Computed values

At the DFT (r2SCAN) level, Gd2Au2Cd [P4/mbm] shows a unit cell volume of 239.7 Å³, a number of formula units Z of 2 and a volume per atom of 23.97 Å³.
According to DFT (r2SCAN), ordered Ba0.5Ca0.5Ga2O4 [Imm2] has a unit cell volume (28 atoms) of 390.3 Å³.
At the PET-OMat-S (machine-learned potential) level, Ga5InP4Sb2 [Pmm2] shows a unit cell volume (Z = 1) of 295.3 Å³.
According to hybrid DFT (HSE06), Ba2AlTaO6 [Fm-3m] has a unit cell volume (40 atoms) of 503.5 Å³.
According to r2SCAN+U, BaSr2Mn3O9 [P4/mmm] has a unit cell volume of 169.2 Å³ and a number of formula units Z of 1.
At the MACE-MPA-0 (machine-learned potential) level, ordered Ga0.75In0.25N [Cm] shows a unit cell volume (16 atoms) of 202.2 Å³.
According to DFT-PBEsol, LiMnAs [P4/nmm] has a unit cell volume (Z = 2) of 100.0 Å³.
According to vdW-DF-cx, IrIn2 [I4/mcm] has a unit cell volume (Z = 4) of 237.2 Å³ and a volume per atom of 19.77 Å³.